Within r²SCAN+U, at the ground state's structure, Sr₃Al₂Hf₂SiO₁₂ (I4₁/acd) is found to have an estimated E_C − E_5d(Ce³⁺) of 0.77 eV. CaZn(CO3)2 (Pmna) was studied in PBEsol, at the ground state's structure, where its estimated E_C − E_5d(Ce³⁺) equals 0.87 eV. Rb4SrGd2ThO8 (C2/m) was studied in r²SCAN+U, at the ground state's structure, where its estimated E_C − E_5d(Ce³⁺) equals 0.25 eV. Within r²SCAN+U, at the ground state's structure, Na₃GdI₃Br₃ (R3) is found to have an estimated E_C − E_5d(Ce³⁺) of 0.71 eV. CaAl2O4 (P21/m) was studied in r²SCAN+U, at the ground state's structure, where its estimated E_C − E_5d(Ce³⁺) equals 0.98 eV.